Calculated properties

| Compound | Space group | Functional | Result |
|---|---|---|---|
| KInMo2O8 | R-3, no. 148 | r2SCAN | formation enthalpy -2.1 eV atom⁻¹ |
| SrAgAs | P63/mmc | r2SCAN+rVV10 | ρ_calc 6.12 g/cm3; energy relative to competing phases -58 meV atom⁻¹; cohesive energy per atom 3.65 eV atom⁻¹ |